Computed values

When Ba2CeBe2P4 in C2/m is calculated with r²SCAN, the mean Bader charge (Ba) is 1.34 e, the mean Bader charge (Ce) is 1.70 e, the mean Bader charge (Be) is 1.57 e and the mean Bader charge (P) is -1.88 e.

We ran r2SCAN+rVV10 on tetragonal C28H32ClCuN8S4 in I-4, no. 82 and found that its mean Bader charge (N) is -1.32 e, its mean Bader charge (H) is 0.22 e, its mean Bader charge (Cu) is 0.48 e, its mean Bader charge (C) is 0.16 e, its mean Bader charge (S) is -0.15 e and its mean Bader charge (Cl) is -0.75 e.